Calculated properties

| Crystal | Space group | Case | Functional | Remark | Result |
|---|---|---|---|---|---|
| PdTl<sub>2</sub>F<sub>6</sub> (palladium thallium fluoride) | P-3m1 | - | r2SCAN meta-GGA | - | elastic constant C13 24.11 GPa; elastic constant C33 43.51 GPa; elastic constant C44 12.67 GPa; Poisson's ratio (Hill average) 0.338; longitudinal speed of sound in a polycrystal 2.647 km/s; transverse speed of sound in a polycrystal 1.311 km/s |
| Sc<sub>2</sub>GeTe | P6<sub>3</sub>/mmc | +1.2% uniaxial strain along [11-20] | MACE-MPA-0 (machine-learned potential) | - | lowest optical phonon at the zone centre (negative if imaginary) 74.02 cm⁻¹ |
| CdH<sub>3</sub>SI<sub>3</sub> | Pm | - | HSE06 hybrid DFT | - | calculated least direct gap 3.14 eV; calculated band gap with spin-orbit coupling 2.80 eV; calculated least direct gap with spin-orbit coupling 2.80 eV |
| NaAgZn<sub>2</sub>Br<sub>6</sub> (sodium silver zinc bromide) | C2/c | - | r2SCAN+rVV10 | - | field gradient Vzz (Na) -0.55 ×10²¹ V/m²; field gradient's asymmetry (Na) 0.27; quadrupole coupling size (Na) 1.39 MHz; highest NQR line (Na) 0.701 MHz; field gradient Vzz (Ag) -1.12 ×10²¹ V/m²; field gradient's asymmetry (Ag) 0.74 |
| NaCa<sub>2</sub>TcH<sub>6</sub> (sodium calcium technetium hydride) | Fm-3m | - | r2SCAN meta-GGA | - | energy above hull 0.0 meV/atom; cohesive energy 3.08 eV/atom; density 3.20 g/cm³ |
| wurtzite boron monophosphide | P6<sub>3</sub>mc | B-site vacancy (VB), in the growth that favours it most | r2SCAN with HSE06 band edges | further charges may be stable | formation energy with Fermi level at valence band top (charge 0) 3.10 eV; formation energy with Fermi level at valence band top (charge -1) 3.92 eV; formation energy with Fermi level at valence band top (charge -2) 5.41 eV; formation energy with Fermi level at valence band top (charge -3) 7.77 eV |
| intermetallic ZnGa<sub>3</sub>Al<sub>12</sub> | P4/mmm | - | r2SCAN meta-GGA | - | states at the Fermi level per eV per atom of its element (Zn 3d) 0.018; states at the Fermi level per eV per atom of its element (Ga 4s) 0.12; states at the Fermi level per eV per atom of its element (Ga 4p) 0.21; states at the Fermi level per eV per atom of its element (Al 3p) 0.22 |
| Ti<sub>4</sub>C<sub>2</sub>BiSb | P-6m2 | - | r2SCAN meta-GGA | - | wavelength (dip in reflectance) 480 nm; reflectance (dip in reflectance) 41 % |